Calculations on Rb6BrCl5 (C2/m) with r2SCAN+rVV10 yield a nearest neighbours (Rb–Cl) of 3.23 Å and a nearest neighbours (Rb–Br) of 3.37 Å. With r2SCAN+rVV10, we obtain for RaPb2O2Te (P21/m) a nearest neighbours (Pb–O) of 2.19 Å, a nearest neighbours (Ra–O) of 2.72 Å and a nearest neighbours (Pb–Te) of 3.10 Å. With r2SCAN+U, we obtain for Sr3Fe2TiO9 (P-3m1) a nearest neighbours (Fe–O) of 1.92 Å, a nearest neighbours (Ti–O) of 1.95 Å and a nearest neighbours (Sr–O) of 2.72 Å. Calculations on Ir2NiSi (I4/mcm) with r²SCAN yield a nearest neighbours (Ir–Si) of 2.35 Å and a nearest neighbours (Ni–Si) of 2.61 Å. Calculations on Sr2Ag2US6 (C2/m) with r2SCAN+rVV10 yield a nearest neighbours (Ag–S) of 2.46 Å, a nearest neighbours (U–S) of 2.56 Å and a nearest neighbours (Sr–S) of 2.95 Å. Calculations on Ba2CeThN4 (P2/m) with r²SCAN yield a nearest neighbours (Ce–N) of 2.47 Å, a nearest neighbours (Th–N) of 2.50 Å and a nearest neighbours (Ba–N) of 2.90 Å. Calculations on BaPdF4 (Fddd) with r²SCAN yield a nearest neighbours (Pd–F) of 2.01 Å and a nearest neighbours (Ba–F) of 2.65 Å. Calculations on SrYAl6 (Pmm2) with r²SCAN yield a nearest neighbours (Al–Al) of 2.70 Å, a nearest neighbours (Y–Al) of 3.13 Å and a nearest neighbours (Sr–Al) of 3.21 Å. Calculations on CaUO4 (R-3m) with r²SCAN yield a nearest neighbours (U–O) of 1.97 Å and a nearest neighbours (Ca–O) of 2.41 Å. With r²SCAN, we obtain for ordered TiSb0.5P0.5 (R3m) a nearest neighbours (Ti–P) of 2.44 Å and a nearest neighbours (Ti–Sb) of 2.82 Å. Calculations on LaIr2Ga2 (I4/mmm) with r²SCAN yield a nearest neighbours (Ir–Ga) of 2.48 Å and a nearest neighbours (La–Ga) of 3.32 Å. Calculations on Cs3AgCr2O8 (P-3m1) with r²SCAN yield a nearest neighbours (Cr–O) of 1.62 Å, a nearest neighbours (Ag–O) of 2.51 Å and a nearest neighbours (Cs–O) of 2.99 Å. With r²SCAN, we obtain for MnPd2O6 (Pnnm) a nearest neighbours (Mn–O) of 1.89 Å and a nearest neighbours (Pd–O) of 1.98 Å. Calculations on Fr3HI2 (P-3m1) with r2SCAN+rVV10 yield a nearest neighbours (Fr–H) of 3.37 Å and a nearest neighbours (Fr–I) of 3.86 Å. Calculations on AgAuSn2 (R3m) with r²SCAN yield a nearest neighbours (Au–Sn) of 2.82 Å and a nearest neighbours (Ag–Au) of 2.90 Å. Calculations on PbCoRuO6 (P312) with r2SCAN+U yield a nearest neighbours (Co–O) of 1.89 Å, a nearest neighbours (Ru–O) of 1.93 Å and a nearest neighbours (Pb–O) of 2.21 Å.